Task: estimate the DFT code (r2SCAN) result for Si:Ga ([Ga] = 10^20.1 cm⁻³) grown at 1200 °C (remark: in holes, at the solubility limit).
Answer: log10 of the doping limit per cm³ 20.51

Q: What does VASP (PBEsol with hybrid band edges) give for germanium containing 10^19.92 gallium atoms per cm³, grown in a 10^−1 bar hydrogen atmosphere at 900 °C and then heat-treated at 300 °C (remark: in holes, at the solubility limit)?
A: The log10 of the doping limit per cm³ is 20.67.

Q: What does VASP (PBEsol with hybrid band edges) give for 10^17.5 cm⁻³ As-doped ZnTe from growth at 320 °C and anion share 0 (remark: in holes, at the solubility limit)?
A: The log10 of the doping limit per cm³ is 17.12.

Task: estimate the VASP (PBEsol with hybrid band edges) result for CuScO2, doped with 10^19.3 cm⁻³ Ca, grown at 700 °C with anion share 0.6 and copper share 1 (remark: in holes, at the solubility limit).
Answer: log10 of the doping limit per cm³ 17.79

Task: estimate the DFT code (r2SCAN) result for 4H-SiC with aluminum doping of 10^20 cm⁻³ for a growth temperature of 1800 °C and an anion share of 0.8 (remark: in holes, at the solubility limit).
Answer: log10 of the doping limit per cm³ 19.90

Q: What does VASP (PBEsol with hybrid band edges) give for 4H-SiC, doped with 10^20.4 cm⁻³ Al, grown at 2000 °C with anion share 0.5 and 10^−1 bar of hydrogen, annealed at 1200 °C (remark: hydrogen from H2 or its compound with the anion, whichever gives it the lower chemical potential; in holes, at the solubility limit)?
A: The log10 of the doping limit per cm³ is 17.29.

Task: estimate the VASP (PBEsol with hybrid band edges) result for GaAs–40% GaP solid solution with 10^17.9 cm⁻³ Be doping, grown at 1000 °C (anion share 0.3) (remark: in holes, at the solubility limit).
Answer: log10 of the doping limit per cm³ 19.79

Task: estimate the HSE06 defect energies in mass action result for 4H-SiC, doped with 10^20.5 cm⁻³ Al and 10^19.8 cm⁻³ Ge, grown at 2200 °C with anion share 0.9 (remark: in holes, at the solubility limit).
Answer: log10 of the doping limit per cm³ 19.36

Task: estimate the VASP (PBEsol) result for GaAs doped to 10^19.25 cm⁻³ with zinc, grown at 875 °C in 10^−1 bar of hydrogen with the anion chemical potential a fraction 0.5 of the way from the anion-poor to the anion-rich limit, and subsequently annealed at 475 °C (remark: in holes, at the solubility limit).
Answer: log10 of the doping limit per cm³ 20.70

Task: estimate the VASP (PBEsol with hybrid band edges) result for WS2–5% MoS2 solid solution with 10^20.6 cm⁻³ Nb doping, grown at 900 °C (anion share 0.7) (remark: in holes, at the solubility limit).
Answer: log10 of the doping limit per cm³ 19.76

Task: estimate the DFT code (r2SCAN) result for BAs doped to 10^19.78 cm⁻³ with beryllium, grown at 900 °C in 10^−1 bar of hydrogen with the anion chemical potential a fraction 0.5 of the way from the anion-poor to the anion-rich limit, and subsequently annealed at 700 °C (remark: in holes, at the solubility limit).
Answer: log10 of the doping limit per cm³ 19.52

Q: What does our DFT code (r2SCAN) give for 10^20.5 cm⁻³ Nb-doped MoS2 from growth at 400 °C and anion share 0.3 (remark: in holes, at the solubility limit)?
A: The log10 of the doping limit per cm³ is 19.37.

Task: estimate the VASP (PBEsol) result for Si:B,Sb grown at 850 °C with [B] = 10^19.8 cm⁻³ and [Sb] = 10^18.4 cm⁻³ (remark: in holes, at the solubility limit).
Answer: log10 of the doping limit per cm³ 19.57

Q: What does VASP (PBEsol) give for 10^20.3 cm⁻³ Be-doped GaSb from growth at 600 °C and anion share 1 (remark: in holes, at the solubility limit)?
A: The log10 of the doping limit per cm³ is 20.48.

Q: What does HSE (33% exact exchange) defect energies in mass action give for 10^20.38 cm⁻³ Si-doped GaSb from growth at 700 °C and anion share 0 (remark: in holes, at the solubility limit)?
A: The log10 of the doping limit per cm³ is 19.87.

Task: estimate the VASP (PBEsol with hybrid band edges) result for co-doped SiGe alloy (Ge fraction 8%, Ga doping 10^20.16/cm³, Sn doping 10^20.1/cm³, growth temperature 900 °C) (remark: in holes, at the solubility limit).
Answer: log10 of the doping limit per cm³ 19.61

Q: What does VASP (PBEsol, Makov-Payne) give for AlGaN of 30% aluminum composition grown at 750 °C and Δμ(N) = −1 eV with 10^19 silicon atoms per cm³ (remark: the most electrons that any dose of the donor gives)?
A: The log10 of the doping limit per cm³ is 20.28.

Task: estimate the VASP (PBEsol with hybrid band edges) result for SnS, doped with 10^19.7 cm⁻³ Tl, grown at 700 °C with anion share 0.9 (remark: in holes, at the solubility limit).
Answer: log10 of the doping limit per cm³ 20.65